Within EAM (force field), Cu2Ni5 in C2/m is found to have a cell volume V (Z = 2) of 156.1 Å³.
BeCd3Mg2Se6 in P3m1 was studied in r²SCAN, where its cell volume V equals 312.8 Å³ and its number of formula units Z equals 1.
GaPd2Sc in P6_3/mmc was studied in HSEsol, where its cell volume V (Z = 2) equals 132.6 Å³.
Within PET-OMAD-S (machine-learned potential), Ti2TaVSi4 in Pmmm is found to have a cell volume V (8 atoms) of 113.4 Å³.
LiTcRu2Si2 in I4/mmm was studied in r²SCAN, where its cell volume V (Z = 4) equals 296.2 Å³.
Cu2K2Se4Ti in P4_2/mcm was studied in PBE, where its cell volume V equals 455.2 Å³ and its number of atoms in the cell equals 18.
Within r2SCAN+rVV10, Br6Li3Y in C2/m is found to have a cell volume V (20 atoms) of 512.4 Å³.
HfO4W in Cmmm was studied in PBE, where its cell volume V (Z = 2) equals 146.6 Å³.